DFT results

DFT-PBEsol gives wurtzite BAs a highest Γ-point phonon frequency of the simulation cell of 711.2 cm-1.